Electrons in TiGeTe6 (C2/m, No. 12) was studied in r2SCAN+SOC (remark: The undoped crystal's own electrons and holes change the coefficient by 10 μV/K or more up to 10¹⁹ per cm³ at 600 K and up to 10²⁰ at 900 K, and the second set's often at heavier doping and lower temperature too. Those values hang on the gap, and on giving electrons and holes the same relaxation time. r2SCAN usually makes a gap too narrow. HSE06 gives these bands a gap of 0.48 eV), where its S at carrier concentration 1e+18 cm⁻³ and T = 600 K equals -94 uV/K, its S at carrier concentration 1e+19 cm⁻³ and T = 600 K equals -308 uV/K, its S at carrier concentration 1e+20 cm⁻³ and T = 600 K equals -213 uV/K and its S at carrier concentration 1e+21 cm⁻³ and T = 600 K equals -52 uV/K.
K2SmBiSe4 (P2/m) was studied in r2SCAN+rVV10, where its K 3p electron count per atom (filled states) equals 6.0, its normalized first moment of the occupied K 3p projected density of states about the VBM equals -13.10 eV, its Sm 5d electron count per atom (filled states) equals 1.8, its Bi 6s electron count per atom (filled states) equals 2.0, its normalized first moment of the occupied Bi 6s projected density of states about the VBM equals -9.68 eV and its Bi 6p electron count per atom (filled states) equals 2.2.
Within LMBJ, Cu2MnSiSe2Te2 (Fmm2, No. 42) is found to have an effective mass of electrons of 1.32 m₀.
Within r2SCAN, Ca2SeS (P4/mmm) (at 300 K) is found to have a cubic anharmonicity of the forces at classical thermal amplitudes as a percentage of the harmonic term of 16, a percentage contribution of four-phonon processes to the scattering of heat-carrying phonons of 12 and a tunnelling contribution as a percentage of thermal conductivity of 1.
Within HSE06, RbPtH2 (Cmcm) (remark: doubtful: the k-mesh, or the interpolation on it, may be too coarse) is found to have a mean density of states in a window of roughly ±0.2 eV centred on EF of 0.145 states/eV per atom.
MnFeCrO4 (P4122) was studied in r2SCAN+U, where its average partial charge on manganese by Bader partitioning equals 1.52 e, its average partial charge on iron by Bader partitioning equals 1.88 e, its average partial charge on chromium by Bader partitioning equals 1.86 e and its average partial charge on oxygen by Bader partitioning equals -1.31 e.
SbSe2 (P-3m1, No. 164) was studied in r2SCAN+rVV10, where its reflectivity for light of wavelength 450 nm equals 39 %, its reflectivity for light of wavelength 550 nm equals 34 %, its reflectivity for light of wavelength 633 nm equals 28 % and its reflectivity for light of wavelength 650 nm equals 28 %.
IrSnBi (F-43m, No. 216) was studied in r2SCAN, where its wavelength at the reflectance minimum equals 400 nm and its dip reflectance equals 36 %.
Within r2SCAN, La2Cu2Al (P4/mbm) is found to have an Im ε_inter at ħω = 3 eV of 11 and an Im ε_inter at ħω = 5 eV of 6.0.
Within r2SCAN, TiZrMoIr (F-43m, No. 216) is found to have a formation energy per atom of -0.6 eV per atom.
Within r2SCAN, GaHf5S8 (C2/m) is found to have an unscreened plasma frequency of 2.28 eV, an rms band velocity at the Fermi level of 2.77 ×10⁵ m/s, a ρ0λ product of 28.8 ×10⁻¹⁶ Ω m², a minimum plasma energy ħω_p of 1.31 eV, a largest intraband plasma frequency of 3.35 eV and a best-axis ρλ of 14.0 ×10⁻¹⁶ Ω m².
Within r2SCAN shifted to the HSE06 gap, La(CN2)F (P2_1/m, No. 11) is found to have a n(0) of 2.00, an optical permittivity ε_opt of 4.01, a 589 nm refractive index of 2.05, a long-wavelength Δn of 0.544, a Δn at 589 nm of 0.602 and an Abbe's number of 27.
Within r2SCAN+D3(BJ), neutral Pd_Hg in Rb2PdHg2Cl8 (C2/m, No. 12) (calculated in a cell of 26 atoms) is found to have a theoretical largest energy gap near the Fermi level of 1.592 eV and a theoretical occupied-unoccupied gap of 1.592 eV.
CrWMoO6 (P-31c, No. 163) was studied in r2SCAN+U, where its mass density equals 7.11 g cm⁻³.
K2BaNb2O7 (I4/mmm) was studied in r2SCAN, where its theoretical lowest direct bandgap equals 2.28 eV.
MgFeGe (Pnma) was studied in r2SCAN, where its Fermi-level density of states equals 0.29 per eV per atom.
MgAg2Ga (P63/mmc) was studied in r2SCAN, where its Im ε_inter at ħω = 0.5 eV equals 51, its Im ε_inter at ħω = 0.75 eV equals 34, its Im ε_inter at ħω = 1 eV equals 17, its Im ε_inter at ħω = 1.25 eV equals 13, its Im ε_inter at ħω = 1.5 eV equals 17 and its Im ε_inter at ħω = 2 eV equals 20.
NbSnS2Se2 (P-3m1, No. 164) (+2.4% biaxial (0001) strain at constant perpendicular cell length) was studied in HSE06+D3(BJ), where its mean density of states in a window of roughly ±0.2 eV centred on EF equals 0.314 states/eV per atom, its strain energy Es equals 13.98 meV atom⁻¹ and its mean in-plane stress (negative in compression) equals 4.229 GPa.
Within CHGNet 0.3.0 (machine-learned potential), CaRhO6Br (P312, No. 149) (-1.2% (0001) biaxial strain) is found to have a strain energy Es of 1.965 meV atom⁻¹ and a mean in-plane stress (negative in compression) of -1.945 GPa.
V2Ru3Zn (P4/mmm, No. 123) was studied in PET-OMAD-S (machine-learned potential), where its G_VRH equals 104.8 GPa, its modulus of elasticity (Hill average) equals 272.9 GPa, its elastic stiffness constant C11 equals 378.4 GPa, its elastic stiffness constant C12 equals 182.3 GPa, its elastic stiffness constant C13 equals 158.6 GPa and its elastic stiffness constant C33 equals 325.3 GPa.
The (100) surface of LaRhPdIn2 (P4/nmm) (6.8 Å film) was studied in r2SCAN, where its workfunction equals 3.7 eV.
Within HSE06, Mn5In3O12 (P1, No. 1) is found to have a maximum absolute local magnetic moment on Mn (atomic-sphere integration) of 4.18 Bohr magnetons.
Ti6Ga2C (P-62m, No. 189) was studied in r2SCAN+SOC, where its formation energy per atom equals -0.5 eV per atom.
Within rSCAN, AgCu (Pm-3m, No. 221) is found to have a theoretical band gap of 0.0 eV.